Calculated properties

crystal  space group  functional  result
HfThBr8  I-4m2  PBEsol  volume of the unit cell 580.6 Å³; number of formula units Z 2; volume per atom 29.03 Å³
ordered Sc0.25Al0.75N  Cm  r2SCAN  cell volume 181.6 Å³; number of atoms in the cell 16; volume per atom 11.35 Å³
NaTc3O9  P-3m1  PBEsol  unit cell volume (13 atoms) 158.9 Å³
CdHgZnS3  Imm2  PBEsol  unit-cell volume 275.2 Å³; number of formula units Z 2
Co3Pt  I4/mmm  r2SCAN  unit cell volume (16 atoms) 194.2 Å³; volume per atom 12.14 Å³
MnIr2  Cmmm  MACE-MPA-0 (machine-learned potential)  unit cell volume 167.6 Å³; number of atoms in the cell 12
MnFe3S4  P-42m  SevenNet-0 (machine-learned potential)  cell volume 138.6 Å³; number of formula units Z 1
Ra2YMoO6  Fm-3m  PET-MAD-S 1.6 (machine-learned potential)  volume of the conventional unit cell 614.3 Å³; number of formula units Z 4
Ti2AgIn3  P4/mmm  r2SCAN  volume of the conventional unit cell 115.6 Å³; number of formula units Z 1; volume per atom 19.27 Å³
Pt8Zr  I4/mmm  PBEsol  unit cell volume (18 atoms) 277.7 Å³
Ba6Zn6Ge3SnSi2  P-62m  r2SCAN  cell volume 504.9 Å³; number of atoms in the cell 18; volume per atom 28.05 Å³
SiSn  I213  PET-MAD-S 1.6 (machine-learned potential)  unit-cell volume 389.9 Å³; number of formula units Z 8
Sn4SSeTe2  P2/m  PBE  volume of the conventional unit cell 235.2 Å³; number of atoms in the cell 8
NaMn2SbTe  I4mm  r2SCAN  unit-cell volume (10 atoms) 282.8 Å³; volume per atom 28.28 Å³
WNb  Cmmm  r2SCAN  volume of the conventional unit cell (4 atoms) 67.04 Å³
La14MgSn  P4/mmm  r2SCAN  conventional cell volume (16 atoms) 565.9 Å³